Calculated properties

| crystal | space group | case | method | result |
|---|---|---|---|---|
| α-(UO2)2(C2O4)(OH)2·2H2O | - | hole carriers | HSE06 + SOC | Seebeck coefficient (1e+18 cm⁻³ doping, 600 K) 748 μV K⁻¹; Seebeck coefficient (1e+19 cm⁻³ doping, 600 K) 549 μV K⁻¹; Seebeck coefficient (1e+20 cm⁻³ doping, 600 K) 351 μV K⁻¹; Seebeck coefficient (1e+21 cm⁻³ doping, 600 K) 152 μV K⁻¹ |
| HfMg6O8 | Fm-3m | mobile electrons | r²SCAN + SOC | Seebeck coefficient (1e+18 cm⁻³ doping, 600 K) -459 μV K⁻¹; Seebeck coefficient (1e+19 cm⁻³ doping, 600 K) -264 μV K⁻¹; Seebeck coefficient (1e+20 cm⁻³ doping, 600 K) -100 μV K⁻¹ |
| BiCuOSe2Sr | P2_1/m | mobile electrons | HSE06 + SOC | Seebeck coefficient (1e+18 cm⁻³ doping, 600 K) -606 μV K⁻¹; Seebeck coefficient (1e+19 cm⁻³ doping, 600 K) -408 μV K⁻¹; Seebeck coefficient (1e+20 cm⁻³ doping, 600 K) -210 μV K⁻¹; Seebeck coefficient (1e+21 cm⁻³ doping, 600 K) -28 μV K⁻¹ |
| Bi3GaO6 | Cmc2_1 | hole carriers | HSE06 + SOC | Seebeck coefficient (1e+18 cm⁻³ doping, 600 K) 790 μV K⁻¹; Seebeck coefficient (1e+19 cm⁻³ doping, 600 K) 592 μV K⁻¹; Seebeck coefficient (1e+20 cm⁻³ doping, 600 K) 395 μV K⁻¹; Seebeck coefficient (1e+21 cm⁻³ doping, 600 K) 207 μV K⁻¹ |